DFT results

Formula & Space group & Theory & Result \\
\hline
TlSbO₃ & R3̄ & r²SCAN+rVV10 & depth of the monolayer conduction band minimum below the vacuum level 2.50 eV; geometric thickness of one layer (without vdW radii) 5.27 Å; strain ε of the layer when freed from the bulk -0.4 %; layer-to-layer distance in the crystal 7.02 Å; closest atomic contact between neighboring layers 3.54 Å \\
PtP2S6 & R3 & r²SCAN+rVV10 & depth of the monolayer conduction band minimum below the vacuum level 4.93 eV; geometric thickness of one layer (without vdW radii) 3.14 Å; strain ε of the layer when freed from the bulk 0.0 %; layer-to-layer distance in the crystal 6.43 Å; closest atomic contact between neighboring layers 3.78 Å \\
HgCdTe₂ & Pbcn & r²SCAN+rVV10 & depth of the monolayer conduction band minimum below the vacuum level 3.96 eV; geometric thickness of one layer (without vdW radii) 3.76 Å; layer-to-layer distance in the crystal 6.49 Å; closest atomic contact between neighboring layers 3.56 Å \\
SnAs₂Te₄ & R3̄m & r²SCAN+rVV10 & depth of the monolayer conduction band minimum below the vacuum level 4.22 eV; geometric thickness of one layer (without vdW radii) 10.65 Å; strain ε of the layer when freed from the bulk -0.6 %; layer-to-layer distance in the crystal 13.54 Å; closest atomic contact between neighboring layers 3.81 Å \\
TiS₂ & P6₃/mmc & r²SCAN+rVV10 & depth of the monolayer conduction band minimum below the vacuum level 5.79 eV; geometric thickness of one layer (without vdW radii) 2.81 Å; strain ε of the layer when freed from the bulk 0.0 %; layer-to-layer distance in the crystal 6.30 Å; closest atomic contact between neighboring layers 3.49 Å \\
NbMoTe₄ & Pm & r²SCAN+rVV10 & depth of the monolayer conduction band minimum below the vacuum level 5.09 eV; geometric thickness of one layer (without vdW radii) 3.74 Å; layer-to-layer distance in the crystal 6.87 Å; closest atomic contact between neighboring layers 3.81 Å \\
CdI₂ & P3m1 & r²SCAN+rVV10 & depth of the monolayer conduction band minimum below the vacuum level 3.73 eV; geometric thickness of one layer (without vdW radii) 3.44 Å; strain ε of the layer when freed from the bulk 0.0 %; layer-to-layer distance in the crystal 6.89 Å; closest atomic contact between neighboring layers 4.24 Å \\
SnSiO₃ & R3̄ & r²SCAN+rVV10 & depth of the monolayer conduction band minimum below the vacuum level 1.90 eV; geometric thickness of one layer (without vdW radii) 4.38 Å; strain ε of the layer when freed from the bulk 0.0 %; layer-to-layer distance in the crystal 6.99 Å; closest atomic contact between neighboring layers 3.76 Å \\